DFT results

When a (2 0 1̄)-oriented surface of ZrMg₂O₄ [C2/m, no. 12] (O termination above Mg) is calculated with DFT (r2SCAN), the specific surface energy is 1.00 J m⁻². We ran DFT (r2SCAN) on a (1 1 0)-oriented surface of sanmartinite (WZnO₄) (O termination above O) and found that its specific surface energy is 0.80 J m⁻². We ran r²SCAN+rVV10 on the (100) surface of AuAlTe2 [I-42d] and found that its specific surface energy is 0.35 J m⁻². When the (012) surface of BaCaPd3PtTl2In2 [Pm] is calculated with DFT (PBEsol), the specific surface energy is 0.71 J m⁻². When the (110) surface of SiSe2 [Ibam] is calculated with r²SCAN+rVV10, the specific surface energy is 0.12 J m⁻². We ran DFT (r2SCAN) on a (1 0 0)-oriented surface of Be₁₂Ti [I4/mmm, no. 139] and found that its specific surface energy is 2.45 J m⁻². When a (1 0 0)-oriented surface of IrMnCaGe₂ [I4̄m2, no. 119] (film 6.0 angstroms in thickness) is calculated with DFT (LDA) (remark: doubtful: it includes the strain energy of another functional's geometry), the specific surface energy is 1.81 J m⁻². When a (1 2 1)-oriented surface of WNb₃ [Immm, no. 71] is calculated with DFT (r2SCAN), the specific surface energy is 2.81 J m⁻². When a (1 1 0)-oriented surface of ZnTi₃C [Pm3̄m, no. 221] (half a layer of Ti termination above TiZnC) is calculated with DFT (r2SCAN), the specific surface energy is 2.57 J m⁻². We ran DFT (r2SCAN) on a (101̄4)-oriented surface of TcMgO₃ [R3c, no. 161] (remark: may be polar) and found that its specific surface energy is 1.83 J m⁻². When a (101̄0)-oriented surface of AlZn₂Y₃Mg₃ [P6̄2m, no. 189] (film 19.7 angstroms in thickness) is calculated with hybrid DFT (HSE06) (remark: doubtful: it includes the strain energy of another functional's geometry), the specific surface energy is 1.31 J m⁻². We ran DFT (r2SCAN) on the (001) surface of BiSn4PTe4 [Pnma] (remark: perhaps lowered by a distortion) and found that its specific surface energy is 0.15 J m⁻². When a (1 1 0)-oriented surface of ordered Zr₀.₅Ti₀.₅Mn [Fm3̄m, no. 225] is calculated with DFT (r2SCAN), the specific surface energy is 1.49 J m⁻². We ran DFT (r2SCAN) on a (1 1 0)-oriented surface of AlBi₃O₆ [Cmc2₁, no. 36] and found that its specific surface energy is 0.36 J m⁻². We ran DFT (r2SCAN) on a (1 0 0)-oriented surface of ordered ScSe₀.₇₅S₀.₂₅ [Pm3̄m, no. 221] and found that its specific surface energy is 0.45 J m⁻². When a (101̄1)-oriented surface of BeCo₂Ti [R3̄m, no. 166] is calculated with DFT (r2SCAN), the specific surface energy is 2.70 J m⁻². When a (112̄3)-oriented surface of Al₄CdSb₄S [R3m, no. 160] is calculated with r²SCAN+rVV10 (remark: may be polar), the specific surface energy is 0.80 J m⁻². We ran DFT (r2SCAN) on a (2 1 1)-oriented surface of GaNi₂La₂ [Immm, no. 71] (spin polarization neglected) and found that its specific surface energy is 0.95 J m⁻². We ran DFT (PBEsol) on a (101̄0)-oriented surface of ReB [P6̄m2, no. 187] and found that its specific surface energy is 3.42 J m⁻². We ran r²SCAN+rVV10 on a (2 1 1)-oriented surface of half-Heusler MgLiP [F4̄3m, no. 216] and found that its specific surface energy is 1.16 J m⁻². When a (1 0 0)-oriented surface of Ir₃Ge₂Te [P2₁/c, no. 14] is calculated with r²SCAN+rVV10, the specific surface energy is 0.79 J m⁻². When a (0 1 0)-oriented surface of NiHf₃C [Cmcm, no. 63] (spin polarization neglected) is calculated with DFT (r2SCAN), the specific surface energy is 2.25 J m⁻². When a (1 0 1)-oriented surface of TiZnAg₂S₄ [I4̄, no. 82] is calculated with DFT (r2SCAN), the specific surface energy is 0.40 J m⁻². We ran DFT (r2SCAN) on a (022̄1)-oriented surface of NiCo₃Mn₃Hf [R3̄m, no. 166] and found that its specific surface energy is 2.36 J m⁻².